First-principles data

hexagonal YbAgGe (P-62m, hexagonal) / MS2 / conventional cell volume 179.0 Å³ / number of formula units Z 3
Mn4Pt2C (Fd-3m) / DFT (PBE) / conventional cell volume 1481 Å³ / number of formula units Z 16
Ga4AlP2Bi2Sb (Cm) / HSE06 hybrid DFT / conventional cell volume 523.2 Å³ / number of formula units Z 2 / volume per atom 26.16 Å³
rhombohedral In₃GaSbP₃ (R3m, rhombohedral) / r2SCAN meta-GGA / conventional cell volume (hexagonal axes) 634.2 Å³ / number of atoms in the cell 24